DFT results

formula & space group & theory & remark & result \\
\hline
ZrSiO$_{4}$ & P-6m2 & PET-OMat-S (machine-learned potential) & - & volume of the conventional unit cell 284.6 Å³; number of atoms in the cell 12; volume per atom 23.72 Å³ \\
ZrNbSi & I4/mmm & DFT-PBE & - & unit cell volume 218.2 Å³; number of formula units Z 4; volume per atom 18.18 Å³ \\
Ti$_{2}$PtAl$_{3}$ & P3m1 & r²SCAN-L & - & unit-cell volume (6 atoms) 96.83 Å³ \\
Lu$_{4}$Pd$_{3}$ & I4/mmm & r²SCAN+rVV10 & - & cell volume (Z = 2) 296.5 Å³ \\
Hg$_{3}$Zn$_{2}$Se$_{2}$Te$_{3}$ & Imm2 & DFT (LDA) & - & unit-cell volume 574.4 Å³; number of formula units Z 2 \\
TiMo2Pt & P42/mmc & PET-MAD-S 1.6 (machine-learned potential) & - & volume of the unit cell 125.0 Å³; number of atoms in the cell 8 \\
ordered Zr$_{0.5}$Ti$_{0.5}$Ge & R-3m & DFT-PBE & - & volume of the conventional unit cell (hexagonal axes, 12 atoms) 228.2 Å³; volume per atom 19.02 Å³ \\
BaFeTe3 & Aea2 & DFT (r2SCAN) & - & conventional cell volume (20 atoms) 670.0 Å³ \\
KLiTa$_{2}$O$_{6}$ & Cmmm & SevenNet-0 (machine-learned potential) & - & conventional cell volume 254.0 Å³; number of formula units Z 2 \\
ScPb$_{2}$TaO$_{6}$ & Amm2 & SevenNet-l3i5 (machine-learned potential) & - & conventional cell volume (20 atoms) 284.4 Å³ \\
W$_{2}$AlPt & Pmmm & DFT-PBEsol & - & unit cell volume (Z = 1) 60.37 Å³ \\
MgGa$_{2}$GeN$_{4}$ & I-42m & DFT-PBEsol & doubtful: it relaxed to a cell whose proportions differ from the given one's by over 8% & unit cell volume (Z = 2) 184.6 Å³; volume per atom 11.54 Å³ \\